Calculated properties

[r2SCAN meta-GGA] Ba3BiO6 [R-3, rhombohedral]: convex hull distance ΔE_hull = 82 meV per atom, cohesion energy = 4.66 eV per atom, DOS(EF) = 0.64 per eV per atom, band value of the electronic specific heat coefficient = 15.1 mJ/(mol K²), ρ = 6.44 g cm⁻³, heat of formation with spin-orbit effects included = -2.076 eV per atom